First-principles data

[SevenNet-0 (machine-learned potential)] Zn3Se2Te (Imm2, No. 44): lowest optical phonon at the zone centre (negative if imaginary) = 55.34 cm⁻¹
[HISS+SOC] Ba2LuPO6 (Fm-3m, No. 225), +1.6% biaxial strain in the (001) plane, other dimensions held: lowest optical phonon at the zone centre (negative if imaginary) = 135.6 cm⁻¹
[DFT-PBEsol] SrMgPd2 (R-3m, No. 166): lowest optical phonon at the zone centre (negative if imaginary) = 82.85 cm⁻¹, resistivity from phonons at 300 K (in the basal plane) = 8.516 μΩ cm, resistivity from phonons at 300 K (along c) = 24.23 μΩ cm, electron-phonon coupling constant λ = 0.258, electrons' mean free path at 300 K = 13.48 nm
[PET-OMat-S (machine-learned potential)] Ba2AuAs (R-3m): lowest optical phonon at the zone centre (negative if imaginary) = 45.97 cm⁻¹
[DFT (r2SCAN)] Al4AsSb3 (P3m1), +1.5% uniaxial strain along [0001]: lowest optical phonon at the zone centre (negative if imaginary) = 45.32 cm⁻¹, mean lattice thermal conductivity at 300 K = 34.33 W/(m K), lattice thermal conductivity across the c axis at 300 K = 37.46 W/(m K), lattice thermal conductivity along the c axis at 300 K = 28.08 W/(m K), mean lattice thermal conductivity at 300 K with a single isotope of each element = 35.37 W/(m K)
[PET-OMat-S (machine-learned potential)] Mo3Cr5 (P4/mmm, No. 123): lowest optical phonon at the zone centre (negative if imaginary) = 80.98 cm⁻¹
[HSE06+D3(BJ)] Zr3SSe5 (P3m1, No. 156): lowest optical phonon at the zone centre (negative if imaginary) = 28.24 cm⁻¹
[HSE06+D3(BJ)] lanthanum dibromide (LaBr2) (R3m, No. 160), -1.2% biaxial strain in the (0001) plane: lowest optical phonon at the zone centre (negative if imaginary) = 76.13 cm⁻¹
[EAM (force field)] nickel (Ni) (Pm-3n, No. 223): lowest optical phonon at the zone centre (negative if imaginary) = 100.3 cm⁻¹
[DFT (r2SCAN)] Co2Ni3Ag (P4/mmm), +0.75% biaxial strain in the (001) plane: lowest optical phonon at the zone centre (negative if imaginary) = 86.51 cm⁻¹
[BEEF-vdW] Y2CBr2 (R-3m, No. 166), +3.6% shear strain between [11-20] and [0001]: lowest optical phonon at the zone centre (negative if imaginary) = 72.93 cm⁻¹
[DFT (r2SCAN)] MnIr7 (Fm-3m, No. 225) (remark: not the ground state): lowest optical phonon at the zone centre (negative if imaginary) = 99.31 cm⁻¹
[rVV10] C16H11BrO (P1): lowest optical phonon at the zone centre (negative if imaginary) = 37.87 cm⁻¹
[DFT-PBEsol] TiSi (P4/mmm): lowest optical phonon at the zone centre (negative if imaginary) = 230.3 cm⁻¹
[DFT (r2SCAN)] BaAs (P-6m2, No. 187): lowest optical phonon at the zone centre (negative if imaginary) = 81.65 cm⁻¹
[DFT-PBEsol] Fe2NiSn (P4/mmm, No. 123), on the lattice of Ir2NiSn: lowest optical phonon at the zone centre (negative if imaginary) = 60.40 cm⁻¹